Simulation summary

tetragonal ordered Sn2.5Ge0.5Sb2 (I4/mmm, tetragonal) by r²SCAN+rVV10 => energy above hull 70 meV/atom, cohesive energy 3.20 eV/atom, states at Fermi level 0.44 per eV per atom, unenhanced Sommerfeld coefficient 5.20 mJ/(mol K²), density 6.97 g/cm³, formation energy with spin-orbit coupling 0.061 eV/atom
orthorhombic TiTaAuB (Cmcm, orthorhombic) by r²SCAN, harmonic, at constant volume => harmonic heat capacity at 298 K by r2SCAN 84.4 J/(mol K)
rhombohedral Ru3Co2Ag5 (R-3m, rhombohedral) by PBEsol+DMFT => electronic heat capacity coefficient γ 84.92 mJ/(mol K²)
Ti5Pd6Sn (Immm) by r2SCAN => energy above hull 45 meV/atom, cohesive energy 4.83 eV/atom, states at Fermi level 0.72 per eV per atom, unenhanced Sommerfeld coefficient 20.4 mJ/(mol K²), density 8.70 g/cm³, formation energy with spin-orbit coupling -0.553 eV/atom